Simulation summary

When Cu1 In2 Ni5 (#166) is calculated with r²SCAN, the density of electronic states g(E) within roughly 0.2 eV on either side of the Fermi level is 0.659 states/eV per atom.
We ran r²SCAN on ordered Mg1.5Zn0.5In(001) surface (#123) (terminated by a half layer of Mg over In) and found that its average surface stress (f_xx + f_yy)/2 (positive in tension) is 0.2 N/m.
We ran r²SCAN+rVV10 on Br8 Pu3 Tl1 (#166) and found that its distance between the nearest plutonium and bromine atoms is 2.95 Å and its distance between the nearest thallium and bromine atoms is 3.28 Å.
When Am2 O7 Ra3 (#139) is calculated with r²SCAN, the density of states at the Fermi energy including spin-orbit interaction is 0.16 per eV per atom.
We ran r²SCAN on Hf1 Pd6 Sb1 (#123) and found that its modulus of rigidity (G) is 64.2 GPa, its E-modulus is 172 GPa, its Poisson's coefficient ν is 0.34, its crystallographic density D_x is 12.2 g cm⁻³, its bulk modulus of elasticity is 175 GPa and its universal anisotropy factor A_U is 0.43.
When a Ca(111)/SiO2(001) (α-cristobalite type) stack is calculated with r²SCAN+rVV10, the equilibrium interface separation d_eq is 0.40 Å.
We ran r²SCAN on Fe2 Ni1 Rh1 (#139) and found that its Fe 3d PDOS at E_F (states/eV/Fe atom) is 0.94, its Ni 3d PDOS at E_F (states/eV/Ni atom) is 0.66 and its Rh 4d PDOS at E_F (states/eV/Rh atom) is 0.28.
We ran r²SCAN on Al3 Cu1 Ni2 Zr3 (#189) and found that its Zr 4d PDOS per atom integrated over occupied states is 3.1, its centre of gravity of the occupied Zr 4d states with respect to the Fermi energy is -2.42 eV, its Ni 3d PDOS per atom integrated over occupied states is 8.8, its centre of gravity of the occupied Ni 3d states with respect to the Fermi energy is -2.42 eV, its Cu 3d PDOS per atom integrated over occupied states is 9.7 and its centre of gravity of the occupied Cu 3d states with respect to the Fermi energy is -4.31 eV.
When Br6 K2 Pa1 (#14) is calculated with r²SCAN+rVV10, the occupied Br 4p band center relative to the valence band maximum is -3.41 eV.
We ran r²SCAN on Be19 Rh40 Si21 (#123) and found that its ΔH_f is -0.83 eV atom⁻¹.
When Ge1 Mn1 Rh1 Ti1 (#216) (600 K) is calculated with r²SCAN, the phonon frequency below which 50% of the heat is carried is 117 cm-1 and the phonon frequency below which 90% of the heat is carried is 243 cm-1.
We ran HSE on ordered Ba0.5Ca0.5ZrO3 (#123) and found that its calculated electronic band gap is 4.78 eV.